Within r2SCAN+rVV10, K4Ru2OCl10 (space group I4/mmm) is found to have a vibrational entropy (50 K) of 82 J/(mol K), a vibrational entropy (100 K) of 221 J/(mol K), a vibrational entropy (200 K) of 437 J/(mol K), a vibrational entropy (298 K) of 586 J/(mol K), a vibrational entropy (600 K) of 867 J/(mol K) and a vibrational entropy (1000 K) of 1080 J/(mol K).

Ni2La2O5 (space group C2/c, no. 15) was studied in r2SCAN+U, where its vibrational entropy (50 K) equals 16.2 J/(mol K), its vibrational entropy (100 K) equals 57.6 J/(mol K), its vibrational entropy (200 K) equals 141.3 J/(mol K), its vibrational entropy (298 K) equals 208.8 J/(mol K), its vibrational entropy (600 K) equals 348.3 J/(mol K) and its vibrational entropy (1000 K) equals 459.0 J/(mol K).

Na4Li5B3O9 (space group C2/c, no. 15) was studied in DFT (r2SCAN), where its vibrational entropy (50 K) equals 17 J/(mol K), its vibrational entropy (100 K) equals 80 J/(mol K), its vibrational entropy (200 K) equals 225 J/(mol K), its vibrational entropy (298 K) equals 351 J/(mol K), its vibrational entropy (600 K) equals 638 J/(mol K) and its vibrational entropy (1000 K) equals 884 J/(mol K).

Within DFT (r2SCAN), RhYSi (space group Pnma, no. 62) is found to have a vibrational entropy (50 K) of 7.2 J/(mol K), a vibrational entropy (100 K) of 28.2 J/(mol K), a vibrational entropy (200 K) of 66.0 J/(mol K), a vibrational entropy (298 K) of 92.4 J/(mol K), a vibrational entropy (600 K) of 142.5 J/(mol K) and a vibrational entropy (1000 K) of 180.3 J/(mol K).

MoSrN3 (space group P1, no. 1) was studied in DFT (r2SCAN), where its vibrational entropy (50 K) equals 7.5 J/(mol K), its vibrational entropy (100 K) equals 27.5 J/(mol K), its vibrational entropy (200 K) equals 68.0 J/(mol K), its vibrational entropy (298 K) equals 101.5 J/(mol K), its vibrational entropy (600 K) equals 175.0 J/(mol K) and its vibrational entropy (1000 K) equals 235.0 J/(mol K).

Within DFT (r2SCAN), YRhTeO6 (space group P-31c) is found to have a vibrational entropy (50 K) of 8.1 J/(mol K), a vibrational entropy (100 K) of 34.2 J/(mol K), a vibrational entropy (200 K) of 97.2 J/(mol K), a vibrational entropy (298 K) of 155.7 J/(mol K), a vibrational entropy (600 K) of 287.1 J/(mol K) and a vibrational entropy (1000 K) of 395.1 J/(mol K).

Within DFT (r2SCAN), CrYOTe2 (space group C2/m, no. 12) is found to have a vibrational entropy (50 K) of 20.0 J/(mol K), a vibrational entropy (100 K) of 60.5 J/(mol K), a vibrational entropy (200 K) of 123.5 J/(mol K), a vibrational entropy (298 K) of 167.0 J/(mol K), a vibrational entropy (600 K) of 250.5 J/(mol K) and a vibrational entropy (1000 K) of 313.0 J/(mol K).

ordered CaSe0.75S0.25 (space group P2/c, no. 13) was studied in r2SCAN+rVV10, where its vibrational entropy (50 K) equals 5.0 J/(mol K), its vibrational entropy (100 K) equals 20.2 J/(mol K), its vibrational entropy (200 K) equals 47.0 J/(mol K), its vibrational entropy (298 K) equals 65.2 J/(mol K), its vibrational entropy (600 K) equals 99.0 J/(mol K) and its vibrational entropy (1000 K) equals 124.4 J/(mol K).

KAlC2O6 (space group R-3, no. 148) was studied in DFT (r2SCAN), where its vibrational entropy (50 K) equals 8 J/(mol K), its vibrational entropy (100 K) equals 34 J/(mol K), its vibrational entropy (200 K) equals 95 J/(mol K), its vibrational entropy (298 K) equals 147 J/(mol K), its vibrational entropy (600 K) equals 271 J/(mol K) and its vibrational entropy (1000 K) equals 382 J/(mol K).

Within r2SCAN+U, Ni4BaO8 (space group R-3m, no. 166) is found to have a vibrational entropy (50 K) of 17 J/(mol K), a vibrational entropy (100 K) of 51 J/(mol K), a vibrational entropy (200 K) of 130 J/(mol K), a vibrational entropy (298 K) of 209 J/(mol K), a vibrational entropy (600 K) of 396 J/(mol K) and a vibrational entropy (1000 K) of 552 J/(mol K).

In the lab, MoSe2 (P63/mmc) shows a standard entropy of 89.08 J/(mol K). 2H-MoSe2 (space group P63/mmc) was studied in r2SCAN+rVV10, where its vibrational entropy (50 K) equals 6.3 J/(mol K), its vibrational entropy (100 K) equals 24.3 J/(mol K), its vibrational entropy (200 K) equals 60.0 J/(mol K), its vibrational entropy (298 K) equals 86.1 J/(mol K), its vibrational entropy (600 K) equals 136.2 J/(mol K) and its vibrational entropy (1000 K) equals 173.7 J/(mol K).

Al9Fe2Ba (space group P6/mmm, no. 191) was studied in DFT (r2SCAN), where its vibrational entropy (50 K) equals 22 J/(mol K), its vibrational entropy (100 K) equals 82 J/(mol K), its vibrational entropy (200 K) equals 212 J/(mol K), its vibrational entropy (298 K) equals 313 J/(mol K), its vibrational entropy (600 K) equals 510 J/(mol K) and its vibrational entropy (1000 K) equals 660 J/(mol K).

NiCoSi4 (space group P4/mmm, no. 123) was studied in DFT (r2SCAN), where its vibrational entropy (50 K) equals 3.0 J/(mol K), its vibrational entropy (100 K) equals 19.8 J/(mol K), its vibrational entropy (200 K) equals 70.8 J/(mol K), its vibrational entropy (298 K) equals 115.8 J/(mol K), its vibrational entropy (600 K) equals 210.6 J/(mol K) and its vibrational entropy (1000 K) equals 285.0 J/(mol K).

As measured, TeO3 (R-3c) has a standard entropy of 63.48 J/(mol K) (298 K). TeO3 (space group Pnna) was studied in DFT (r2SCAN), where its vibrational entropy (50 K) equals 4.4 J/(mol K), its vibrational entropy (100 K) equals 15.2 J/(mol K), its vibrational entropy (200 K) equals 41.6 J/(mol K), its vibrational entropy (298 K) equals 66.0 J/(mol K), its vibrational entropy (600 K) equals 122.8 J/(mol K) and its vibrational entropy (1000 K) equals 170.8 J/(mol K).

Experimentally, Gd2O3 (Ia-3) has a standard entropy of 150.6 J/(mol K) (cubic, 298.15 K). Gd2O3 (space group Ia-3, no. 206) was studied in DFT (r2SCAN), where its vibrational entropy (50 K) equals 9.0 J/(mol K), its vibrational entropy (100 K) equals 31.5 J/(mol K), its vibrational entropy (200 K) equals 78.5 J/(mol K), its vibrational entropy (298 K) equals 117.0 J/(mol K), its vibrational entropy (600 K) equals 195.5 J/(mol K) and its vibrational entropy (1000 K) equals 257.5 J/(mol K).

Within r2SCAN+rVV10, CrAgP2Se6 (space group C2, no. 5) is found to have a vibrational entropy (50 K) of 54 J/(mol K), a vibrational entropy (100 K) of 138 J/(mol K), a vibrational entropy (200 K) of 265 J/(mol K), a vibrational entropy (298 K) of 352 J/(mol K), a vibrational entropy (600 K) of 518 J/(mol K) and a vibrational entropy (1000 K) of 643 J/(mol K).

SrLa2Ta2N6 (space group I4/mmm) was studied in DFT (r2SCAN), where its vibrational entropy (50 K) equals 24 J/(mol K), its vibrational entropy (100 K) equals 81 J/(mol K), its vibrational entropy (200 K) equals 187 J/(mol K), its vibrational entropy (298 K) equals 270 J/(mol K), its vibrational entropy (600 K) equals 438 J/(mol K) and its vibrational entropy (1000 K) equals 573 J/(mol K).

Within r2SCAN+U, CrCaP2O7 (space group P-1, no. 2) is found to have a vibrational entropy (50 K) of 11 J/(mol K), a vibrational entropy (100 K) of 44 J/(mol K), a vibrational entropy (200 K) of 118 J/(mol K), a vibrational entropy (298 K) of 183 J/(mol K), a vibrational entropy (600 K) of 330 J/(mol K) and a vibrational entropy (1000 K) of 458 J/(mol K).

Al2BaS4 (space group Cccm, no. 66) was studied in r2SCAN+rVV10, where its vibrational entropy (50 K) equals 21.0 J/(mol K), its vibrational entropy (100 K) equals 62.3 J/(mol K), its vibrational entropy (200 K) equals 136.5 J/(mol K), its vibrational entropy (298 K) equals 193.2 J/(mol K), its vibrational entropy (600 K) equals 305.9 J/(mol K) and its vibrational entropy (1000 K) equals 392.7 J/(mol K).

Zn2MnP2O8 (space group P21/c, no. 14) was studied in r2SCAN+U, where its vibrational entropy (50 K) equals 20 J/(mol K), its vibrational entropy (100 K) equals 68 J/(mol K), its vibrational entropy (200 K) equals 164 J/(mol K), its vibrational entropy (298 K) equals 244 J/(mol K), its vibrational entropy (600 K) equals 422 J/(mol K) and its vibrational entropy (1000 K) equals 575 J/(mol K).

Within r2SCAN+rVV10, BeCs2Te2 (space group Ibam, no. 72) is found to have a vibrational entropy (50 K) of 56.0 J/(mol K), a vibrational entropy (100 K) of 114.0 J/(mol K), a vibrational entropy (200 K) of 186.0 J/(mol K), a vibrational entropy (298 K) of 232.0 J/(mol K), a vibrational entropy (600 K) of 316.5 J/(mol K) and a vibrational entropy (1000 K) of 379.5 J/(mol K).

Within DFT (r2SCAN), Al3Ni2Nd (space group P6/mmm, no. 191) is found to have a vibrational entropy (50 K) of 13.2 J/(mol K), a vibrational entropy (100 K) of 52.2 J/(mol K), a vibrational entropy (200 K) of 124.2 J/(mol K), a vibrational entropy (298 K) of 175.8 J/(mol K), a vibrational entropy (600 K) of 275.4 J/(mol K) and a vibrational entropy (1000 K) of 351.0 J/(mol K).

In the lab, VCeO3 (Pnma) shows a standard entropy of 116.7 J/(mol K) (298 K). VCeO3 (space group P21/c, no. 14) was studied in r2SCAN+U, where its vibrational entropy (50 K) equals 6.5 J/(mol K), its vibrational entropy (100 K) equals 24.5 J/(mol K), its vibrational entropy (200 K) equals 66.0 J/(mol K), its vibrational entropy (298 K) equals 102.0 J/(mol K), its vibrational entropy (600 K) equals 179.0 J/(mol K) and its vibrational entropy (1000 K) equals 240.0 J/(mol K).

Within DFT (r2SCAN), PtNi7Si8 (space group P-1, no. 2) is found to have a vibrational entropy (50 K) of 18 J/(mol K), a vibrational entropy (100 K) of 88 J/(mol K), a vibrational entropy (200 K) of 251 J/(mol K), a vibrational entropy (298 K) of 381 J/(mol K), a vibrational entropy (600 K) of 640 J/(mol K) and a vibrational entropy (1000 K) of 840 J/(mol K).